First-principles data

formula	space group	case	functional	remark	result
3R-zirconium(II) chloride	-	conduction-band electrons	HSE06 + spin-orbit coupling	-	thermoelectric power (TEP) at 900 K with doping of 1e+18 per cubic centimetre -740 μV K⁻¹; thermoelectric power (TEP) at 900 K with doping of 1e+19 per cubic centimetre -556 μV K⁻¹; thermoelectric power (TEP) at 900 K with doping of 1e+20 per cubic centimetre -359 μV K⁻¹; thermoelectric power (TEP) at 900 K with doping of 1e+21 per cubic centimetre -171 μV K⁻¹
arsenopyrite-type rhodium diantimonide	-	hole carriers	HSE06 + spin-orbit coupling	-	thermoelectric power (TEP) at 900 K with doping of 1e+18 per cubic centimetre 22 μV K⁻¹; thermoelectric power (TEP) at 900 K with doping of 1e+19 per cubic centimetre 49 μV K⁻¹; thermoelectric power (TEP) at 900 K with doping of 1e+20 per cubic centimetre 185 μV K⁻¹; thermoelectric power (TEP) at 900 K with doping of 1e+21 per cubic centimetre 109 μV K⁻¹
barium phosphide BaP10	Cmc2_1	hole carriers	r2SCAN + spin-orbit coupling	-	thermoelectric power (TEP) at 900 K with doping of 1e+18 per cubic centimetre 720 μV K⁻¹; thermoelectric power (TEP) at 900 K with doping of 1e+19 per cubic centimetre 529 μV K⁻¹; thermoelectric power (TEP) at 900 K with doping of 1e+20 per cubic centimetre 333 μV K⁻¹; thermoelectric power (TEP) at 900 K with doping of 1e+21 per cubic centimetre 153 μV K⁻¹
ZnAl2SeS3	P1	holes	r2SCAN + spin-orbit coupling	-	thermoelectric power (TEP) at 900 K with doping of 1e+18 per cubic centimetre 790 μV K⁻¹; thermoelectric power (TEP) at 900 K with doping of 1e+19 per cubic centimetre 592 μV K⁻¹; thermoelectric power (TEP) at 900 K with doping of 1e+20 per cubic centimetre 394 μV K⁻¹; thermoelectric power (TEP) at 900 K with doping of 1e+21 per cubic centimetre 202 μV K⁻¹
orthorhombic perovskite sodium magnesium hydride	-	hole carriers	HSE06 + spin-orbit coupling	-	thermoelectric power (TEP) at 900 K with doping of 1e+18 per cubic centimetre 724 μV K⁻¹; thermoelectric power (TEP) at 900 K with doping of 1e+19 per cubic centimetre 526 μV K⁻¹; thermoelectric power (TEP) at 900 K with doping of 1e+20 per cubic centimetre 334 μV K⁻¹; thermoelectric power (TEP) at 900 K with doping of 1e+21 per cubic centimetre 172 μV K⁻¹
calcium copper phosphide CaCu2P2	I4/mmm	hole carriers	r2SCAN + spin-orbit coupling	The undoped crystal's own electrons and holes change the coefficient by 10 μV/K or more up to 10²¹ per cm³ at 300 K, up to 10²¹ at 600 K and up to 10²¹ at 900 K, and the second set's often at heavier doping and lower temperature too. Those values, of which some even have their sign reversed, hang on the overlap, and on giving electrons and holes the same relaxation time. r2SCAN can close a real gap	thermoelectric power (TEP) at 900 K with doping of 1e+18 per cubic centimetre -25 μV K⁻¹; thermoelectric power (TEP) at 900 K with doping of 1e+19 per cubic centimetre -25 μV K⁻¹; thermoelectric power (TEP) at 900 K with doping of 1e+20 per cubic centimetre -23 μV K⁻¹; thermoelectric power (TEP) at 900 K with doping of 1e+21 per cubic centimetre -7 μV K⁻¹
Sc2Se3O10	P2_1/c	hole carriers	r2SCAN + spin-orbit coupling	The holes are so heavy that they may hop rather than move in bands, which the calculation assumes	thermoelectric power (TEP) at 900 K with doping of 1e+18 per cubic centimetre 778 μV K⁻¹; thermoelectric power (TEP) at 900 K with doping of 1e+19 per cubic centimetre 579 μV K⁻¹; thermoelectric power (TEP) at 900 K with doping of 1e+20 per cubic centimetre 381 μV K⁻¹; thermoelectric power (TEP) at 900 K with doping of 1e+21 per cubic centimetre 181 μV K⁻¹
rubidium sodium beryllium fluoride Rb3NaBe2F8	P-3m1	conduction-band electrons	HSE06 + spin-orbit coupling	-	thermoelectric power (TEP) at 900 K with doping of 1e+18 per cubic centimetre -553 μV K⁻¹; thermoelectric power (TEP) at 900 K with doping of 1e+19 per cubic centimetre -356 μV K⁻¹; thermoelectric power (TEP) at 900 K with doping of 1e+20 per cubic centimetre -171 μV K⁻¹
magnesium zinc nitride MgZn2N2	P-3m1	conduction-band electrons	HSE06 + spin-orbit coupling	-	thermoelectric power (TEP) at 900 K with doping of 1e+18 per cubic centimetre -398 μV K⁻¹; thermoelectric power (TEP) at 900 K with doping of 1e+19 per cubic centimetre -210 μV K⁻¹; thermoelectric power (TEP) at 900 K with doping of 1e+20 per cubic centimetre -75 μV K⁻¹
β-calcium orthosilicate	-	conduction-band electrons	r2SCAN + spin-orbit coupling	-	thermoelectric power (TEP) at 900 K with doping of 1e+18 per cubic centimetre -552 μV K⁻¹; thermoelectric power (TEP) at 900 K with doping of 1e+19 per cubic centimetre -355 μV K⁻¹; thermoelectric power (TEP) at 900 K with doping of 1e+20 per cubic centimetre -170 μV K⁻¹; thermoelectric power (TEP) at 900 K with doping of 1e+21 per cubic centimetre -39 μV K⁻¹
gold gallium oxide AuGaO2	R-3m	hole carriers	HSE06 + spin-orbit coupling	-	thermoelectric power (TEP) at 900 K with doping of 1e+18 per cubic centimetre 598 μV K⁻¹; thermoelectric power (TEP) at 900 K with doping of 1e+19 per cubic centimetre 542 μV K⁻¹; thermoelectric power (TEP) at 900 K with doping of 1e+20 per cubic centimetre 349 μV K⁻¹; thermoelectric power (TEP) at 900 K with doping of 1e+21 per cubic centimetre 173 μV K⁻¹
Cs2LiScI6	P-3m1	electrons	r2SCAN + spin-orbit coupling	-	thermoelectric power (TEP) at 900 K with doping of 1e+18 per cubic centimetre -776 μV K⁻¹; thermoelectric power (TEP) at 900 K with doping of 1e+19 per cubic centimetre -577 μV K⁻¹; thermoelectric power (TEP) at 900 K with doping of 1e+20 per cubic centimetre -379 μV K⁻¹; thermoelectric power (TEP) at 900 K with doping of 1e+21 per cubic centimetre -185 μV K⁻¹